Task: estimate the DFT (LDA) result for B2 PdCu (-1% axial strain in the [110] direction).
Answer: Fermi velocity averaged over the Fermi surface 3.701 10⁵ m/s, strain energy E_s 0.590 meV/atom and stress along the uniaxial loading direction (positive for tension) -1.328 GPa

Q: What does DFT (r2SCAN) give for hexagonal close-packed rhenium (remark: doubtful)?
A: The Fermi velocity averaged over the Fermi surface is 5.287 10⁵ m/s.

Task: estimate the RPBE result for α-tantalum hemicarbide ((0001)-plane biaxial strain: -3.6%) (remark: doubtful).
Answer: Fermi velocity averaged over the Fermi surface 4.057 10⁵ m/s